[rVV10] NiC2N2S2 (P-1, no. 2): volume of the conventional unit cell (Z = 1) = 112.0 Å³
[PET-OMAD-S (machine-learned potential)] BiSb7 (R3m, no. 160): volume of the conventional unit cell (hexagonal axes, Z = 3) = 731.8 Å³